{"formula": "ThGaSi", "sg": "Imma", "xc": "r²SCAN", "volume of the conventional unit cell [Å³]": 256.7, "number of atoms in the cell": 12}
{"formula": "BaSrSnS4", "sg": "I4mm", "xc": "SevenNet-l3i5 (machine-learned potential)", "volume of the conventional unit cell [Å³]": 389.0, "number of formula units Z": 2}
{"formula": "MgV3O4", "sg": "R-3m", "xc": "r2SCAN+U", "volume of the conventional unit cell (hexagonal axes, Z = 3) [Å³]": 236.4}
{"formula": "LiB3", "sg": "P6/mmm", "xc": "r²SCAN", "volume of the conventional unit cell [Å³]": 249.4, "number of formula units Z": 6, "volume per atom [Å³]": 10.39}
{"formula": "Mg6SnSe8", "sg": "Fm-3m", "xc": "r2SCAN+rVV10", "volume of the conventional unit cell [Å³]": 1303, "number of formula units Z": 4}
{"formula": "Sn6PdSe2", "sg": "P-62m", "xc": "HSE", "volume of the conventional unit cell [Å³]": 227.1, "number of formula units Z": 1}
{"formula": "TiPt5Si", "sg": "P4/mmm", "xc": "GGA-PBEsol", "volume of the conventional unit cell [Å³]": 105.1, "number of atoms in the cell": 7}
{"formula": "Nb3CoRu2Si3", "sg": "Amm2", "xc": "r²SCAN", "volume of the conventional unit cell [Å³]": 255.9, "number of atoms in the cell": 18}